DFT results

According to r2SCAN+rVV10, Mn6GaGe in No. 123 has a net magnetic moment of 3.39 μB per formula unit.
At the DFT (r2SCAN) level, ZrMn10Si2 in No. 4 shows a total magnetic moment per formula unit of 1.11 μB.
According to DFT (r2SCAN), samarium oxybromide (SmOBr) in No. 129 (remark: other calculations of this phase find no net moment) has a total magnetic moment of 5.00 μB per formula unit.
At the DFT (r2SCAN) level, Pt4Ag in No. 87 shows a total spin moment of 0.00 μB/formula unit.
According to r2SCAN+rVV10, Tl2ZnBr4 in No. 227 has a magnetic moment of 0.00 μB per formula unit.
According to hybrid DFT (HSE06), CaFe2I6 in No. 12 (remark: another spin order may be lower) has a magnetic moment per formula unit of 8.00 μB.
According to r2SCAN+rVV10, Cs2PbNpS4 in No. 10 has a magnetic moment of 0.00 μB/formula unit.
At the DFT (r2SCAN) level, Mo3GaC2 in P-6m2 shows a magnetic moment of 0.00 μB/formula unit.
According to DFT (r2SCAN), Ti4As3 in No. 220 has a magnetic moment per formula unit of 0.00 μB.
According to hybrid DFT (HSE06), FePb4 in No. 124 (remark: another spin order may be lower) has a net magnetic moment of 2.75 μB/formula unit.
At the r2SCAN+rVV10 level, MgSc2HfTe6 in No. 43 shows a total magnetic moment of 0.00 μB/formula unit.
At the DFT-PBE level, EuTl2 in No. 194 (remark: other calculations of this phase find no net moment) shows a net moment per formula unit of 7.03 μB.
According to DFT (r2SCAN), RbSrTe4 in No. 125 has a total magnetic moment per formula unit of 0.00 μB.
According to r2SCAN+D4, PtSeS in P3m1 has a net magnetic moment of 0.00 μB per formula unit.
At the DFT (r2SCAN) level, Ca2MnPd4As3 in No. 115 shows a total spin moment per formula unit of 0.00 μB.
At the rev-vdW-DF2 level, SnReS2Se2 in No. 164 (remark: another spin order may be lower) shows a total magnetic moment of 0.88 μB/formula unit.